Calculated properties

[r2SCAN+U] Sr2NiNbO6 [I4/m]: calculated energy gap Eg in the insulating spin channel = 2.44 eV
[r2SCAN+rVV10] Si₀.₉₄Al₀.₀₆O₁.₆₀₉N₀.₂₄ glass (remark: a learned potential made the glass; this method failed its lab check; its conductivities tend to be low): harmonic (Allen-Feldman) thermal conductivity at 100 K = 0.454 W m-1 K-1, harmonic (Allen-Feldman) thermal conductivity at 150 K = 0.656 W m-1 K-1, harmonic (Allen-Feldman) thermal conductivity at 200 K = 0.800 W m-1 K-1, harmonic (Allen-Feldman) thermal conductivity at 250 K = 0.905 W m-1 K-1, harmonic (Allen-Feldman) thermal conductivity at 400 K = 1.09 W m-1 K-1, harmonic (Allen-Feldman) thermal conductivity at 500 K = 1.16 W m-1 K-1